First-principles data

The (112) surface of Fe5SiB2 in I4/mcm was studied in DFT (r2SCAN), where its surface formation energy equals 2.39 J m⁻².
The (101) surface of stannite CuZn2InS4 in I-42m was studied in r2SCAN+rVV10, where its surface formation energy equals 0.75 J m⁻².
Sb3 Te1 Y4(010) surface in Pmmm was studied in DFT (PBEsol), where its surface formation energy equals 0.61 J m⁻².
Ag1 F8 La2(010) surface in C2/m (F termination above La) was studied in DFT (r2SCAN), where its surface formation energy equals 0.48 J m⁻².
Within DFT (r2SCAN), Hf2 N2 Ta1(001) surface in P4/nmm is found to have a surface formation energy of 1.46 J m⁻².
Within r2SCAN+U, Ir1 Ni1 O6 Sr1(10-11) surface in P312 (remark: may be polar) is found to have a surface formation energy of 0.82 J m⁻².
Within DFT (r2SCAN), C2 Pa1 Ta1(112) surface in Pnma is found to have a surface formation energy of 2.45 J m⁻².
Within DFT (r2SCAN), Co1 Ge1 Sc1(101) surface in Pnma (ScGe termination above Sc) is found to have a surface formation energy of 1.43 J m⁻².
Ca3 Ga3 O14 Sb1 Si2(21-31) surface in P321 was studied in DFT (r2SCAN) (remark: may be polar), where its surface formation energy equals 1.32 J m⁻².
The (010) surface of Ru2InGa4Al in Pnnm was studied in DFT (r2SCAN), where its surface formation energy equals 1.40 J m⁻².
Within DFT (r2SCAN), Ba1 N8 O4 Sr3 W4(001) surface in P1 (remark: may be polar) is found to have a surface formation energy of 3.02 J m⁻².
Cu1 Lu1 Te4 Zn2(11-20) surface in R3m was studied in r2SCAN+rVV10, where its surface formation energy equals 0.54 J m⁻².
Gd1 Pd5(131) surface in Cmmm was studied in DFT (r2SCAN), where its surface formation energy equals 1.40 J m⁻².
Within DFT (r2SCAN), Ge1 Pt1 Sr1(100) surface in P2_13 (Ge termination above Sr) is found to have a surface formation energy of 1.11 J m⁻².
tetragonal BaCu2S2(001) surface (a half layer of Ba termination above S) was studied in DFT (r2SCAN) (remark: The ionisation energy lies outside the usual range, so it may be wrong), where its surface formation energy equals 0.65 J m⁻².
Within DFT (PBEsol), Cu1 Sb2 Sm1(111) surface in P4/nmm is found to have a surface formation energy of 0.91 J m⁻².
Al2 Ge2 Sr1(01-12) surface in P-3m1 was studied in r2SCAN+rVV10, where its surface formation energy equals 0.94 J m⁻².
Within r2SCAN+rVV10, C18H10O3NSF5(010) surface in P2_1 is found to have a surface formation energy of 0.13 J m⁻².
Within DFT (r2SCAN), Bi2 Nd1 Ni2(112) surface in P4/nmm (no spin) is found to have a surface formation energy of 0.73 J m⁻².
The (20-1) surface of TaNb5C4 in C2/m (ending in half a plane of Nb over 2 C) was studied in DFT (r2SCAN), where its surface formation energy equals 3.24 J m⁻².
Ag2 Mo3 O16 Te3(010) surface in C2 was studied in DFT (r2SCAN) (remark: may be polar), where its surface formation energy equals 0.38 J m⁻².
Fe4 Ga1 Ti3(110) surface in P4/mmm (8.2 Å film) was studied in MACE-MPA-0 (machine-learned potential), where its surface formation energy equals 2.14 J m⁻².
Within DFT (r2SCAN), B2 C1 La1 Pt2(112) surface in I4/mmm (B termination above LaPt2C) is found to have a surface formation energy of 1.10 J m⁻².
Within DFT (r2SCAN), Cu2 Mn1(102) surface in P4/nmm is found to have a surface formation energy of 1.86 J m⁻².
Within r2SCAN+rVV10, the (110) surface of TbSb in Fm-3m (ending in half a plane of TbSb over TbSb) is found to have a surface formation energy of 1.13 J m⁻².
Within DFT (r2SCAN), the (210) surface of Heusler Cu2TiIn in Fm-3m is found to have a surface formation energy of 1.67 J m⁻².
Within DFT (r2SCAN), F6 In1 P1(3-1-21) surface in R-3 is found to have a surface formation energy of 0.12 J m⁻².
Within DFT (LDA), Pt3 V1 Zn2(110) surface in P4/mmm (7.8 Å film) (remark: doubtful: it includes the strain energy of another functional's geometry) is found to have a surface formation energy of 2.78 J m⁻².
The (001) surface of Sc5N7 in P4/mmm was studied in r2SCAN+rVV10, where its surface formation energy equals 0.32 J m⁻².
tetragonal Nb5Ge3(110) surface (a half layer of Ge termination above 2 Nb) was studied in DFT (r2SCAN), where its surface formation energy equals 2.21 J m⁻².
Within DFT (r2SCAN), Ca1 Sn1 Zn1(0001) surface in P6_3/mmc (a half layer of Ca termination above ZnSn) is found to have a surface formation energy of 0.79 J m⁻².
Within DFT (r2SCAN), B2 Os1 Sc1(101) surface in Pnma is found to have a surface formation energy of 2.35 J m⁻².